Sc2Ga5Al (space group Pbam) by r2SCAN -> shear modulus 51.0 GPa, modulus of elasticity in tension 127 GPa, negative ratio of transverse to axial strain 0.25, mass density 5.73 g/cc, bulk modulus 84.5 GPa, universal anisotropy index (5G_V/GR + KV/KR − 6) 0.05